Simulation summary

According to r2SCAN meta-GGA, the (10-11) surface of Cu3VTe3Se (R3m) (ending in half a plane of Cu over 2 Te, from the bulk band edges) has an E_vac − E_CBM of 3.5 eV. According to r²SCAN+rVV10, Ga2SbP (P-4m2, #115) has a K0 of 69 GPa. According to DFT (PBEsol), Ba2P (Cmce, #64) has an a-axis length of 4.570 angstrom, a unit-cell edge length b of 7.854 angstrom and a c lattice constant of 16.02 angstrom. At the HSE06 hybrid DFT level, a substitutionally disordered alloy of Ti0.375Hf0.625O2 (P2_1/c, #14) shows a calculated SOC-corrected band gap of 4.28 eV.